Calculations on Ba2O4Ti in C2/m (temperature: 200) with DFT-r2SCAN yield a τ_4ph⁻¹/τ_tot⁻¹ for heat-carrying modes (r2SCAN-BTE, T = 200 K) of 19 %.